First-principles data

[r2SCAN meta-GGA] HfZn2Ge in P4/mmm: volume of the conventional unit cell = 64.28 Å³, number of atoms in the cell = 4, volume per atom = 16.07 Å³
[HISS] SrMgOTe in P63mc: cell volume V (Z = 2) = 196.8 Å³